We ran r2SCAN on LaMn2GeP in I4mm, no. 107 and found that its E_hull is 36 meV/atom, its E_coh is 4.35 eV per atom, its total DOS at the Fermi energy is 0.39 per eV per atom, its bare linear specific-heat coefficient γ_b is 4.65 mJ/(mol K²) and its ρ_calc is 6.25 g/cm^3. When Ba2ScPd7P3 in I-4m2, no. 119 is calculated with r2SCAN, the E_hull is 60 meV/atom, the E_coh is 4.50 eV per atom, the total DOS at the Fermi energy is 0.36 per eV per atom, the bare linear specific-heat coefficient γ_b is 11.0 mJ/(mol K²) and the ρ_calc is 7.81 g/cm^3. We ran r2SCAN on MnRhTiS4 in Cm, no. 8 and found that its E_hull is 58 meV/atom, its E_coh is 4.68 eV per atom, its total DOS at the Fermi energy is 0.27 per eV per atom, its bare linear specific-heat coefficient γ_b is 4.41 mJ/(mol K²) and its ρ_calc is 4.60 g/cm^3. When L12 Pt3Ag in Pm-3m is calculated with r2SCAN, the E_hull is 44 meV/atom, the E_coh is 4.97 eV per atom, the total DOS at the Fermi energy is 0.81 per eV per atom, the bare linear specific-heat coefficient γ_b is 7.60 mJ/(mol K²), the ρ_calc is 18.42 g/cm^3 and the formation energy with SOC is 0.022 eV per atom. When Hf2PtGe2 in C2/m is calculated with r2SCAN, the E_hull is 114 meV/atom, the E_coh is 6.04 eV per atom, the total DOS at the Fermi energy is 0.29 per eV per atom, the bare linear specific-heat coefficient γ_b is 3.40 mJ/(mol K²), the ρ_calc is 13.09 g/cm^3 and the formation energy with SOC is -0.800 eV per atom. We ran r²SCAN+rVV10 on EuTe in Pm-3m and found that its E_hull is 254 meV/atom, its E_coh is 4.17 eV per atom, its total DOS at the Fermi energy is 0.23 per eV per atom, its bare linear specific-heat coefficient γ_b is 1.06 mJ/(mol K²), its ρ_calc is 7.43 g/cm^3 and its formation energy with SOC is -1.708 eV per atom. As measured, EuTe (Fm-3m) has a density of 6.48 g/cm³ and a formation enthalpy of -389.9 kJ/mol. When La4Ni3O10 in I4/mmm is calculated with r²SCAN+U, the E_hull is 12 meV/atom, the total DOS at the Fermi energy is 0.10 per eV per atom, the bare linear specific-heat coefficient γ_b is 4.1 mJ/(mol K²) and the ρ_calc is 7.17 g/cm^3. In the lab, La4Ni3O10 (Fmmm) shows a density of 7.16 g/cm³ (powder, 298 K, from literature cell parameters, X-ray density). We ran r2SCAN on YZrRh2 in P4/mmm and found that its E_hull is 16 meV/atom, its E_coh is 6.03 eV per atom, its total DOS at the Fermi energy is 0.69 per eV per atom, its bare linear specific-heat coefficient γ_b is 6.52 mJ/(mol K²) and its ρ_calc is 8.47 g/cm^3.